Computed values

DFT (r2SCAN) gives orthorhombic Sr2Ge a cell volume (12 atoms) of 403.8 Å³. LAK predicts that L12 PdCu3 (space group Pm-3m, no. 221) has a unit-cell volume (Z = 1) of 53.05 Å³. r2SCAN+D4 predicts that BiCu3O2(SeO3)2Cl francisite has a unit cell volume (Z = 2) of 437.7 Å³. r2SCAN+rVV10 gives rambergite (MnS) a conventional cell volume of 84.32 Å³ and a number of atoms in the cell of 4. DFT (LDA) predicts that PoSbBr (space group P3m1) has a unit cell volume (3 atoms) of 96.81 Å³. PET-OMat-S (machine-learned potential) predicts that TiAl7 (space group Fm-3m, no. 225) has a conventional cell volume of 519.6 Å³ and a number of formula units Z of 4. MACE-MPA-0 (machine-learned potential) gives GeSc2TeS3 (space group Imm2) a cell volume V (14 atoms) of 326.8 Å³. DFT (r2SCAN) gives LiGaGe6Te2 (space group P3m1, no. 156) a unit-cell volume (10 atoms) of 252.7 Å³ and a volume per atom of 25.27 Å³.